Computed values

When hexagonal perovskite Ba5Ta4O15 is calculated with DFT (r2SCAN), the RMS displacement per Cartesian direction of O atoms at 0 K is 5.8 pm, the RMS displacement per Cartesian direction of O atoms at 300 K is 8.7 pm, the RMS displacement per Cartesian direction of Ba atoms at 0 K is 3.6 pm, the RMS displacement per Cartesian direction of Ba atoms at 300 K is 8.0 pm, the RMS displacement per Cartesian direction of Ta atoms at 0 K is 2.7 pm and the RMS displacement per Cartesian direction of Ta atoms at 300 K is 5.7 pm.
When AgCd2GaS4 (space group Pmn2_1, no. 31) is calculated with DFT (r2SCAN), the RMS displacement per Cartesian direction of S atoms at 0 K is 5.3 pm, the RMS displacement per Cartesian direction of S atoms at 300 K is 11.4 pm, the RMS displacement per Cartesian direction of Ga atoms at 0 K is 4.4 pm, the RMS displacement per Cartesian direction of Ga atoms at 300 K is 10.4 pm, the RMS displacement per Cartesian direction of Ag atoms at 0 K is 5.5 pm and the RMS displacement per Cartesian direction of Ag atoms at 300 K is 17.1 pm.